r2SCAN+U gives MgAl2GeO6 (space group R3) a magnetic moment of 0.00 μB per formula unit. r2SCAN predicts that monoclinic Ca₃NbO₅ (space group P2₁/c) has a total spin moment per formula unit of 0.00 μB. PBE+U gives trigonal Mn₅O₁₄Tl₃ (space group P31m) (remark: another spin order may be lower) a magnetic moment of 10.01 μB/formula unit. r2SCAN+rVV10 predicts that Bi8As8O23 (space group P1) has a total spin moment of 0.00 μB/formula unit. r2SCAN gives monoclinic Cr₃Ir₇ (space group C2/m) a net magnetic moment of 0.00 μB per formula unit. r2SCAN predicts that cubic CCd₂Th₃ (space group P4₁32) has a total spin moment of 0.00 μB per formula unit. r2SCAN+U predicts that BaNi2ThO6 (space group Fm-3m) has a total magnetic moment per formula unit of 2.0 μB. r2SCAN gives tetragonal GePa₂U (space group P4/mmm) a total magnetic moment per formula unit of 0.00 μB. r2SCAN+rVV10 predicts that MnGaGe (space group P4/nmm) (remark: other calculations of this phase find no net moment) has a net moment of 2.92 μB per formula unit. rMS-RPBEl gives orthorhombic B₂CoFe (space group Amm2) (remark: doubtful) a total magnetic moment of 0.35 μB per formula unit. r2SCAN+rVV10 predicts that Co2PtPd (space group P4/mmm) has a magnetic moment of 4.99 μB/formula unit. r2SCAN predicts that YSn (space group Cmcm) has a magnetic moment of 0.00 μB per formula unit. r2SCAN+rVV10 gives BiSbS3 (space group Pnma) a magnetic moment of 0.00 μB/formula unit. TM gives tetragonal Al₂Co₃Ti (space group P4/mmm) (remark: another spin order may be lower) a net magnetic moment of 1.19 μB per formula unit. PBEsol predicts that Ta2Zn4N (space group P-6) has a total spin moment of 0.00 μB/formula unit. r2SCAN+rVV10 predicts that tetragonal GeHgK₂Te₄ (space group I4̄2m) has a net magnetic moment of 0.00 μB/formula unit. PBEsol predicts that Na2PdH5 (space group P4/mmm) has a total magnetic moment of 0.00 μB/formula unit. r2SCAN gives orthorhombic Co₄Pt (space group Imma) a magnetic moment of 8.01 μB per formula unit. r2SCAN predicts that tetragonal Ag₅AlS₄ (space group I4̄) has a total spin moment per formula unit of 0.00 μB. r2SCAN gives tetragonal AgAt₂Li (space group P4̄2₁m) a total spin moment of 0.00 μB/formula unit. r2SCAN predicts that tetragonal Fe₂Mn₄NiPdPt₂ (space group I4mm) (remark: another spin order may be lower) has a net magnetic moment of 23.73 μB/formula unit. r2SCAN+rVV10 gives tetragonal InTeZn (space group I4/mmm) a total magnetic moment of 0.00 μB/formula unit. PBEsol gives orthorhombic Ba₄CuMnSi₆ (space group Fmm2) (remark: not the ground state) a magnetic moment of 3.74 μB/formula unit. vdW-DF-cx gives ilmenite NiTiO3 (space group R-3) a net moment per formula unit of 0.00 μB. PBE gives hexagonal AgB₂Fe₃ (space group P6₄22) (remark: another spin order may be lower) a total magnetic moment per formula unit of 5.93 μB. mBEEF gives TiNiCo2 (space group P4/mmm) (remark: doubtful) a magnetic moment of 1.85 μB/formula unit. HSE06 predicts that orthorhombic Mn₂O₅Ti (space group Cmc2₁) has a net magnetic moment of 0.00 μB per formula unit. PBE predicts that orthorhombic CMo₂ (space group Pnnm) has a net moment per formula unit of 0.00 μB. PBE predicts that trigonal Br₉Cs₃Sb₂ (space group P3̄m1) has a net moment per formula unit of 0.00 μB. r2SCAN predicts that trigonal MgTe₅Zn₄ (space group P3m1) has a magnetic moment of 0.00 μB/formula unit. r2SCAN gives tetragonal Au₄Cu₄Te (space group P4/nmm) a magnetic moment of 0.00 μB/formula unit. r2SCAN predicts that DyHO (space group Pnma) (remark: 4f moments left out) has a net moment per formula unit of 0.00 μB.